Within r²SCAN, InPt2Ti2 (P42/mnm, No. 136) is found to have an energy above hull of 0.0 meV/atom, a cohesive energy of 5.50 eV/atom, a states at Fermi level of 0.61 per eV per atom, an unenhanced Sommerfeld coefficient of 7.15 mJ/(mol K²), a density of 11.67 g/cm³ and a formation energy with spin-orbit coupling of -0.864 eV/atom.
Pt4PdMgSb (P4/mmm, No. 123) was studied in r²SCAN, where its energy above hull equals 18 meV/atom, its cohesive energy equals 4.97 eV/atom, its states at Fermi level equals 0.33 per eV per atom, its unenhanced Sommerfeld coefficient equals 5.39 mJ/(mol K²), its density equals 14.5 g/cm³ and its formation energy with spin-orbit coupling equals -0.490 eV/atom.
Tl5Mg4Rb (P4/mmm, No. 123) was studied in r²SCAN, where its energy above hull equals 23 meV/atom, its cohesive energy equals 1.87 eV/atom, its states at Fermi level equals 0.34 per eV per atom, its unenhanced Sommerfeld coefficient equals 8.0 mJ/(mol K²), its density equals 7.49 g/cm³ and its formation energy with spin-orbit coupling equals -0.102 eV/atom.
Within r²SCAN, Ni14RuGa (Amm2) is found to have an energy above hull of 65 meV/atom, a cohesive energy of 4.65 eV/atom, a states at Fermi level of 1.14 per eV per atom, an unenhanced Sommerfeld coefficient of 43.0 mJ/(mol K²) and a density of 9.40 g/cm³.